1. InGaAl2P4 (Amm2), -0.5% biaxial strain in the (001) plane: HSEsol calculated minimum direct energy gap 2.104 eV
2. Si2Sb2Te5Se (P1): rVV10 bulk modulus K 27 GPa